Crystal; Symmetry; Method; Result
WNi3Rh; P21/m; r2SCAN; "DOS(EF) (with SOC) 0.80 per eV per atom; E_coh with spin-orbit coupling 5.38 eV/atom"
RuIr4Ga5; P4/mmm, #123; r2SCAN; DOS(EF) (with SOC) 0.18 per eV per atom
Sr2Ir3Ga9; C2/c; r2SCAN; DOS(EF) (with SOC) 0.34 per eV per atom
TiAl3-type TaGa3; -; r2SCAN; DOS(EF) (with SOC) 0.15 per eV per atom
Y8PtIn2; C2/m; r2SCAN; DOS(EF) (with SOC) 0.86 per eV per atom
Ta5FeRu6; Immm, #71; r2SCAN; "DOS(EF) (with SOC) 0.43 per eV per atom; E_coh with spin-orbit coupling 6.93 eV/atom"
Cu2AuF8; C2/m; r2SCAN+U+rVV10; DOS(EF) (with SOC) 0.20 per eV per atom
NiCr2Te2; Ibam, #72; r2SCAN+rVV10; DOS(EF) (with SOC) 0.22 per eV per atom
Ba3U2PuS9; C2/m, #12; r2SCAN+rVV10; DOS(EF) (with SOC) 0.49 per eV per atom
La2MgRh4Bi3; P-4m2, #115; r2SCAN; DOS(EF) (with SOC) 0.53 per eV per atom
Sc3Ir2PdSn3; P-62m, #189; r2SCAN; DOS(EF) (with SOC) 0.19 per eV per atom
YMg2Au4In; R-3m, #166; r2SCAN; DOS(EF) (with SOC) 0.36 per eV per atom
CeIrH3; Cmcm, #63; r2SCAN; DOS(EF) (with SOC) 0.22 per eV per atom
ZrNbMoIr; F-43m; r2SCAN; DOS(EF) (with SOC) 0.26 per eV per atom
PdTe; Fm-3m; r2SCAN; DOS(EF) (with SOC) 0.59 per eV per atom
Au2PtAl; P4mm, #99; r2SCAN; DOS(EF) (with SOC) 0.29 per eV per atom
Rb2TlNi3F12; R-3m, #166; r2SCAN+U; DOS(EF) (with SOC) 0.02 per eV per atom
Y3Rh9Sn3B2; P-62m; r2SCAN; DOS(EF) (with SOC) 0.31 per eV per atom
Hf6Cr5Si7; Pnma, #62; r2SCAN; "DOS(EF) (with SOC) 0.51 per eV per atom; E_coh with spin-orbit coupling 5.39 eV/atom"
Ta5Cu4Ge4; I4/m, #87; r2SCAN; DOS(EF) (with SOC) 0.28 per eV per atom
Y2Ir4ZnSi3; P-4m2, #115; r2SCAN; "DOS(EF) (with SOC) 0.57 per eV per atom; E_coh with spin-orbit coupling 5.93 eV/atom"
Y2Pd3AgSn4; P-4m2, #115; r2SCAN; DOS(EF) (with SOC) 0.41 per eV per atom
CdIn2Po4; I-4, #82; r2SCAN+rVV10; DOS(EF) (with SOC) 0.003 per eV per atom
Sc2AgAu2; P4/mbm, #127; r2SCAN; DOS(EF) (with SOC) 0.57 per eV per atom